DFT results

ilmenite-type ZnSnO₃; PBEsol; cell volume (hexagonal axes): 342.2 Å³; number of formula units Z: 6
AgAl₂F₇ (Imma); r2SCAN; unit-cell volume: 488.0 Å³; number of formula units Z: 4
ferroelectric LiNbO3 (R3c); PW91; unit cell volume (hexagonal axes): 328.8 Å³; number of formula units Z: 6
NbRuRhSn (I4̄m2); r2SCAN; unit-cell volume: 128.6 Å³; number of formula units Z: 2
Mn₂CrSe₃S (Cm); r2SCAN; unit-cell volume (Z = 2): 277.3 Å³; volume per atom: 19.81 Å³
NaYZnCl₆ (P3̄1c); r2SCAN+rVV10; unit-cell volume (18 atoms): 443.0 Å³; volume per atom: 24.61 Å³
InGaAl₂N₃P (Cm); r2SCAN; unit cell volume (Z = 2): 223.1 Å³; volume per atom: 13.94 Å³
In₃Se₂S (Immm); MACE-MPA-0 (machine-learned potential); cell volume V (Z = 2): 304.0 Å³; volume per atom: 25.34 Å³
BeGaAlO4 (R3m); r2SCAN; conventional cell volume (hexagonal axes, Z = 3): 186.9 Å³
LaBe₂C₂ (P4/mbm); r2SCAN; cell volume V: 131.4 Å³; number of atoms in the cell: 10; volume per atom: 13.14 Å³
Zr₂Pd₂Ag₂InAl (P4̄m2); PBEsol; volume of the unit cell: 139.6 Å³; number of formula units Z: 1
HgTeS₂ (C2/m); MACE-MPA-0+D3(BJ) (machine-learned potential) (remark: doubtful: it relaxed to a cell whose proportions differ from the given one's by over 8%); volume of the unit cell: 198.5 Å³; number of atoms in the cell: 8
TiMoZn₄ (P4/mmm); MACE-MPA-0 (machine-learned potential) (remark: doubtful: it relaxed to a cell whose proportions differ from the given one's by over 8%); cell volume (6 atoms): 87.86 Å³
Ti3Pd7 (C2/m); PBEsol; unit cell volume (Z = 2): 292.4 Å³
Mg₃ZnO₄ (P2₁/m); MACE-MPA-0 (machine-learned potential); unit cell volume: 156.3 Å³; number of formula units Z: 2; volume per atom: 9.767 Å³
CuGa₂S₃Br (P1); r2SCAN; conventional cell volume: 151.4 Å³; number of formula units Z: 1; volume per atom: 21.63 Å³